DFT results

According to r2SCAN meta-GGA, Tl$_3$La(BO$_3$)$_4$ (No. 155) has a La 4f orbital occupancy per atom of 0.2, a La 4f-band center vs. VBM (occupied states) of -2.37 eV, a B 2p orbital occupancy per atom of 1.0, a B 2p-band center vs. VBM (occupied states) of -4.41 eV, an O 2p orbital occupancy per atom of 4.9 and an O 2p-band center vs. VBM (occupied states) of -2.90 eV.
According to r²SCAN+U, KFe(HPO$_3$)$_2$ (No. 186) has a Curie–Weiss temperature of -53 K.